First-principles data

r²SCAN+rVV10 gives Y4RhTe3 (space group P2/c) a field gradient Vzz (Rh) of -3.21 ×10²¹ V/m² and a field gradient's asymmetry (Rh) of 0.08.

HSE06 predicts that orthorhombic RbCa2Cl5 (space group Immm, No. 71) (+1.2% shear strain between [010] and [100]) has a calculated band gap of 6.15 eV.

r²SCAN predicts that tetragonal Y5Ir3(001) surface (space group P4/ncc, No. 130) (terminated by half a plane of Y over 4 Y) has a work function of 3.07 eV.

PET-OMat-S (machine-learned potential) predicts that tetragonal ScBiSe (space group I4/mmm, No. 139) has a volume of 25.6 Å³/atom.

r²SCAN+rVV10 predicts that orthorhombic FeAl6(001) on a rhombohedral MoS2(0001) substrate has a shortest distance across of 2.40 Å and an interface dipole of -0.375 eV.

HSEsol gives rhombohedral MgMnRh2 (space group R-3m, No. 166) a volume of 14.0 Å³/atom.

LDA gives tetragonal vanadium disulfide (space group P42/mnm, No. 136) (+3.38% shear strain between [001] and [110]) a density of states within about 0.2 eV of the Fermi level of 0.869 states/eV per atom.

PBEsol predicts that NaInH4 (space group Cmcm) has a lowest optical phonon at the zone centre (negative if imaginary) of 20.73 cm⁻¹, a mean electronic relative permittivity of 3.359 and a long-wavelength refractive index (mean over directions) of 1.833.

r²SCAN predicts that Sc2Hf2N3 (space group C2/m) has a bulk modulus of 187 GPa.

r²SCAN+rVV10 predicts that tetragonal KSn2Cl5(001) surface (space group I4/mcm, No. 140) (terminated by half a plane of Sn2Cl over 2 Cl, from the bulk band edges) has a surface electron affinity of 3.02 eV.

r²SCAN+rVV10 gives amorphous Ge0.35S0.31Sb0.21Te0.13 (remark: a learned potential made the glass) a density of 4.68 g/cm³.

r²SCAN predicts that orthorhombic AmZrO3 (space group Pnma, No. 62) has an electron density of states mass of 1.1 m_e, an effective density of conduction states at 300 K of 2.9e+19 per cm³, a distance to the next conduction band of its spin of 0.00 eV, a hole mass of 12 m_e, a hole density of states mass of 13 m_e and an effective density of valence states at 300 K of 1.2e+21 per cm³.